Calculated properties

Compound; Space group; Case; Functional; Remark; Surface energy [J/m2]
Ti3VC2; Imma; (010) surface, ending in Ti over TiVC2; r²SCAN; -; 2.60
KBa3Pt8; R3m; (0001) surface; r²SCAN; -; 0.91
LiV7As8; C2/m; (421) surface; r²SCAN; -; 1.27
SrBi3; No. 221; (211) surface plane; PBEsol; -; 0.54
MgAl3GeN5; No. 4; (102) surface plane; r²SCAN; -; 2.12
LaIr2GeSi; I4mm; (100) surface, 8.3 Å film; HISS; doubtful: it includes the strain energy of another functional's geometry; 1.79
TaW2Co2NiB3; No. 14; (110) surface plane, spin-restricted; LDA; -; 4.02
Mg2In; No. 189; (11-21) surface plane; r²SCAN; -; 0.62
Sc4PdZn3; P4/mmm; (001) surface; r²SCAN; -; 1.60
LiZr3TaN6; C2; (131) surface; PBEsol; -; 1.28
warwickite MgGaO(BO3); -; (102) surface plane, outermost layer MgGa, subsurface MgGaO8; r²SCAN; -; 1.39
Co4Pd4Zn; No. 139; (301) surface plane; r²SCAN; -; 1.61
Zr8Al; I4/mmm; (301) surface; r²SCAN; -; 1.65
TiSn2O6; No. 136; (101) surface plane, outermost layer a half layer of Ti, subsurface O; r²SCAN; -; 1.61
CaMnAlF7; No. 10; (011) surface plane; r²SCAN+U; -; 0.47
Rb3Ta(O2)4; No. 121; (301) surface plane; r²SCAN; may be polar; 0.39
AgMg2AlSe4; No. 121; (001) surface plane, outermost layer a half layer of Mg, subsurface 2 Se; r²SCAN+rVV10; -; 0.75
sulvanite-type Cu3VTe4; -; (100) surface plane; r²SCAN; -; 0.43
Cu2NiAl; No. 99; (103) surface plane, spin-restricted; r²SCAN; -; 1.83
Ta3Re; No. 123; (110) surface plane; r²SCAN; -; 3.03
FeNi2; No. 139; (001) surface plane; r²SCAN; -; 2.39
LaZn4; No. 63; (100) surface plane, film 12.5 angstroms in thickness; MACE-MPA-0 (machine-learned potential); -; 1.02
Zr2PTe; No. 160; (0001) surface plane; r²SCAN; -; 0.78
Ba2PtGa; No. 160; (11-20) surface plane, film 9.0 angstroms in thickness; HSE06; doubtful: it includes the strain energy of another functional's geometry; 0.45